DFT results

| crystal | space group | method | volume of the unit cell (12 atoms) [Å³] |
|---|---|---|---|
| trigonal CdZn<sub>5</sub>S<sub>6</sub> | P3m1, No. 156 | PET-OMAD-S (machine-learned potential) | 241.1 |